formula  symmetry  method  result
RuIr  P4/mmm  DFT (PBEsol)  unit-cell volume (2 atoms) 27.39 Å³; volume per atom 13.70 Å³
InGaAl2SbAs3  Cm  DFT (PBEsol)  unit-cell volume 407.8 Å³; number of atoms in the cell 16; volume per atom 25.49 Å³
Fe4Ni4N  I4/mmm  r2SCAN meta-GGA  unit-cell volume 192.4 Å³; number of atoms in the cell 18
SrZnO2  Cmcm  r2SCAN+U  unit-cell volume (16 atoms) 237.0 Å³
NaSrP  P-62m  r2SCAN meta-GGA  unit-cell volume (9 atoms) 228.2 Å³; volume per atom 25.35 Å³
Zn4S3Se  Pmm2  HSE06 hybrid DFT  unit-cell volume 165.8 Å³; number of atoms in the cell 8
Pt6Se  R-3m  DFT (PBEsol)  unit-cell volume (hexagonal axes, Z = 3) 324.2 Å³
CuNbO3  C2/m  DFT (PBEsol)  unit-cell volume 551.5 Å³; number of formula units Z 8; volume per atom 13.79 Å³
Ca2NbN3  C2/c  MS1  unit-cell volume 374.9 Å³; number of formula units Z 4
Ca2HFCl2  P-4m2  SevenNet-l3i5+D3(BJ) (machine-learned potential)  unit-cell volume 100.5 Å³; number of formula units Z 1
CsCdAs  P4/nmm  r2SCAN meta-GGA  unit-cell volume 192.0 Å³; number of atoms in the cell 6
SnC3Si12  P3m1  GFN1-xTB (tight binding)  unit-cell volume (Z = 1) 288.4 Å³
tetragonal ZrH2  -  PW91  unit-cell volume (Z = 2) 55.32 Å³
SrCaSn  Pnma  r2SCAN meta-GGA  unit-cell volume (12 atoms) 420.0 Å³
luzonite-type AlGa3As4  -  MACE-MPA-0 (machine-learned potential)  unit-cell volume 188.8 Å³; number of atoms in the cell 8
Ca7Mg2Sb2Te6  R-3m  r2SCAN+rVV10  unit-cell volume (hexagonal axes, 51 atoms) 1604 Å³